Simulation summary

| Compound | Symmetry | System | Functional | Result | measured |
|---|---|---|---|---|---|
| InBaNaSb2 | I-4m2, No. 119 | - | r²SCAN+rVV10 | D_calc 5.44 g/cm³; energy relative to the most stable decomposition products 31 meV atom⁻¹; E_coh per atom 3.06 eV atom⁻¹; DOS at the Fermi level 0.01 per eV per atom | - |
| CdPd3H2 | Cmmm, No. 65 | - | DFT (r2SCAN) | D_calc 10.39 g/cm³; energy relative to the most stable decomposition products 54 meV atom⁻¹; E_coh per atom 3.21 eV atom⁻¹; DOS at the Fermi level 0.24 per eV per atom | - |
| Zn2P2S6 | C2/m, No. 12 | - | r²SCAN+rVV10 | D_calc 3.23 g/cm³; energy relative to the most stable decomposition products -3 meV atom⁻¹; E_coh per atom 3.42 eV atom⁻¹ | density = 3.18 g/cm³ (monoclinic) |
| Bi2Ca7O10 | P2, No. 3 | spin-unpolarized | DFT (r2SCAN) | D_calc 4.99 g/cm³; E_coh per atom 5.16 eV atom⁻¹ | - |